{"formula": "tetragonal NbCr2", "sg": "I41/amd, No. 141", "xc": "MS-PBEl", "unit-cell volume (Z = 4) [Å³]": 163.2}
{"formula": "triclinic TlInGe2Se6", "sg": "P1, No. 1", "xc": "r2SCAN+rVV10", "conventional cell volume (10 atoms) [Å³]": 279.6}
{"formula": "TlInAs2", "sg": "P4/mmm", "xc": "PBEsol", "unit cell volume [Å³]": 96.07, "number of atoms in the cell": 4}
{"formula": "tetragonal CaPdRuGe2", "sg": "I-4m2, No. 119", "xc": "PBEsol", "unit cell volume (10 atoms) [Å³]": 178.1}
{"formula": "LiGaSe2", "sg": "I-42d", "xc": "MACE-MPA-0 (machine-learned potential)", "volume of the unit cell (Z = 4) [Å³]": 387.0}
{"formula": "cubic NaLaAuBi", "sg": "F-43m, No. 216", "xc": "PET-OMat-S (machine-learned potential)", "unit cell volume [Å³]": 451.2, "number of formula units Z": 4}
{"formula": "SrLuRu4Ge4", "sg": "P4/mmm", "xc": "r2SCAN", "unit cell volume [Å³]": 182.9, "number of formula units Z": 1}
{"formula": "trigonal In2AsSb", "sg": "P3m1, No. 156", "xc": "r2SCAN", "volume of the conventional unit cell [Å³]": 127.4, "number of atoms in the cell": 4}
{"formula": "GaRhO3", "sg": "P63/mmc", "xc": "r2SCAN", "unit cell volume (10 atoms) [Å³]": 103.9, "volume per atom [Å³]": 10.39}
{"formula": "Ni2In-type Rb2S", "xc": "MACE-MPA-0 (machine-learned potential)", "cell volume (Z = 2) [Å³]": 203.7}
{"formula": "triclinic Te24O49", "sg": "P1, No. 1", "xc": "r2SCAN+rVV10", "cell volume V (Z = 1) [Å³]": 1060}
{"formula": "Ba2CaNbS6", "sg": "C2/m", "xc": "PBEsol", "cell volume [Å³]": 493.7, "number of formula units Z": 2}
{"formula": "monoclinic Co10Rh5Ni", "sg": "Pm, No. 6", "xc": "PBEsol", "unit-cell volume (16 atoms) [Å³]": 185.0, "volume per atom [Å³]": 11.56}
{"formula": "Au2NbSbO6", "sg": "C2/m", "xc": "r2SCANh", "conventional cell volume (Z = 4) [Å³]": 587.6, "volume per atom [Å³]": 14.69}
{"formula": "orthorhombic TiRhPdCu", "sg": "Pmmm, No. 47", "xc": "r2SCAN", "volume of the unit cell [Å³]": 54.76, "number of formula units Z": 1}
{"formula": "rhombohedral Y2Co3Ru", "sg": "R-3m, No. 166", "xc": "r2SCAN", "unit-cell volume (hexagonal axes) [Å³]": 292.5, "number of formula units Z": 3}
{"formula": "triclinic (P4N4Br8)(Br2)2", "sg": "P-1, No. 2", "xc": "r2SCAN+D4", "unit cell volume (Z = 1) [Å³]": 564.0}
{"formula": "WN", "sg": "P63mc", "xc": "PBE+SOC", "volume of the conventional unit cell [Å³]": 47.43, "number of formula units Z": 2, "volume per atom [Å³]": 11.86}
{"formula": "orthorhombic LiOH", "sg": "Ama2, No. 40", "xc": "PBEsol+D3(BJ)", "cell volume V [Å³]": 87.69, "number of formula units Z": 4, "volume per atom [Å³]": 7.308}
{"formula": "FeIr3Zn2", "sg": "Cmmm", "xc": "r2SCAN", "conventional cell volume [Å³]": 323.6, "number of formula units Z": 4}
{"formula": "Nb2CN", "sg": "Fd-3m", "xc": "r2SCAN", "unit cell volume (64 atoms) [Å³]": 707.9}
{"formula": "hexagonal KMo3Te3F", "sg": "P63/m, No. 176", "xc": "r2SCAN+rVV10", "unit cell volume (16 atoms) [Å³]": 396.0, "volume per atom [Å³]": 24.75}
{"formula": "tetragonal Pt4Si", "sg": "I4/m, No. 87", "xc": "PBEsol", "unit cell volume [Å³]": 149.0, "number of atoms in the cell": 10}
{"formula": "tetragonal Mo2FeBe2", "sg": "P4/mbm, No. 127", "xc": "r2SCAN", "unit cell volume [Å³]": 115.8, "number of formula units Z": 2}
{"formula": "NbNiSi2", "sg": "P4/nmm", "xc": "HSE06", "unit cell volume [Å³]": 108.9, "number of formula units Z": 2}
{"formula": "cubic BaGaO3", "sg": "Pm-3m, No. 221", "xc": "LDA", "unit cell volume (5 atoms) [Å³]": 61.31, "volume per atom [Å³]": 12.26}
{"formula": "monoclinic Rb2GeSe3", "sg": "C2/m, No. 12", "xc": "r2SCAN+rVV10", "cell volume [Å³]": 805.0, "number of atoms in the cell": 24}
{"formula": "orthorhombic Sn2SbSe2I3", "sg": "Cmc21, No. 36", "xc": "r2SCAN+rVV10", "volume of the unit cell (32 atoms) [Å³]": 1100, "volume per atom [Å³]": 34.37}
{"formula": "tetragonal Hf3Sn2", "sg": "P4/mbm, No. 127", "xc": "MS-B86bl", "volume of the conventional unit cell (10 atoms) [Å³]": 217.5}
{"formula": "monoclinic CuHg2AsSe4", "sg": "Cm, No. 8", "xc": "r2SCAN", "cell volume V [Å³]": 428.2, "number of formula units Z": 2}
{"formula": "hexagonal In3P2As", "sg": "P63mc, No. 186", "xc": "PET-MAD-S 1.6+D3(BJ) (machine-learned potential)", "volume of the conventional unit cell [Å³]": 314.5, "number of atoms in the cell": 12}
{"formula": "tetragonal NaFeAs", "sg": "P4/nmm, No. 129", "xc": "PBEsol", "cell volume V [Å³]": 102.4, "number of formula units Z": 2}